Calculated properties

As2O3 (R3m) by SevenNet-l3i5+D3(BJ) (machine-learned potential) → unit cell volume (hexagonal axes) 279.9 Å³, number of formula units Z 3, volume per atom 18.66 Å³
Ni1 Sn5 Y3 (P-62m) by MACE-MPA-0 (machine-learned potential) → unit cell volume 220.7 Å³, number of atoms in the cell 9, volume per atom 24.53 Å³
HfZrSi2O8 (C222) by PBE → unit cell volume (24 atoms) 278.9 Å³, volume per atom 11.62 Å³
Ag4 O7 P2 (P1) by r2SCAN → unit cell volume 178.6 Å³, number of atoms in the cell 13
Ti2Ir2Co2CdGa (P-4m2) by PBEsol → unit cell volume (8 atoms) 109.8 Å³
RbBO2 (R-3c) by revPBE+D3 → unit cell volume (hexagonal axes, 72 atoms) 1199 Å³, volume per atom 16.65 Å³
N2 Ta1 Zn1 (I41/amd) by PET-MAD-S 1.6 (machine-learned potential) → unit cell volume (Z = 4) 162.2 Å³
Ag1 Au5 Ga1 (P4/mmm) by r2SCAN → unit cell volume 125.9 Å³, number of formula units Z 1
ordered Mg0.0625Zn1.9375OSe (C2) by r2SCANh → unit cell volume 2098 Å³, number of atoms in the cell 128, volume per atom 16.39 Å³
GaVO4 (C2221) by r2SCAN+U → unit cell volume (Z = 4) 435.1 Å³
As3 B3 Ga2 Sb2 (Imm2) by PBEsol → unit cell volume 373.6 Å³, number of atoms in the cell 20
C1 Na1 (Immm) by MACE-MPA-0 (machine-learned potential) → unit cell volume (Z = 4) 141.8 Å³, volume per atom 17.73 Å³